DFT results

| compound | space group | system | method | core-electron binding energy (CEBE) measured from the Fermi level [eV] | ΔBE [eV] | initial-state CLS [eV] | final-state screening contribution to the chemical shift [eV] |
|---|---|---|---|---|---|---|---|
| hexagonal Ca<sub>3</sub>Cu<sub>8</sub>Sn<sub>4</sub> | P6<sub>3</sub>mc, #186 | Cu 2p photoelectron line, reference: copper, in space group 225 | r2SCAN | 933.03 | 0.33 | 0.17 | 0.16 |
| eta-Cu2In | P63/mmc | Cu 2p core level, reference: copper, in space group 225 | r2SCAN | 933.48 | 0.78 | 0.47 | 0.31 |